First-principles data

r²SCAN gives Sr2CaRuO6 (strontium calcium ruthenium oxide) (space group Fm-3m, #225) an E_form of -2.4 eV/atom. HSE predicts that LaAgGa intermetallic (space group P63/mmc, #194) has an E_form of -0.5 eV/atom. r²SCAN predicts that Au2Sb (gold antimonide) (space group Fm-3m, #225) has an E_form of 0.1 eV/atom. r²SCAN predicts that Sr2LaTa3O11 (strontium lanthanum tantalum oxide) (space group Imm2, #44) has an E_form of -3.4 eV/atom. GGA-PBEsol predicts that Cd8SSe2Te5 (space group Pmm2) has an E_form of -0.4 eV/atom. HSE gives KZn2RhSe4 (potassium zinc rhodium selenide) (space group P-3m1, #164) an E_form of -0.9 eV/atom. PET-OMat-S (machine-learned potential) gives Mg4TaAg5 intermetallic (space group P4/mmm, #123) an E_form of -0.1 eV/atom. r²SCAN predicts that LiBaHoS3 (lithium barium holmium sulfide) (space group Cmcm, #63) has an E_form of -2.3 eV/atom.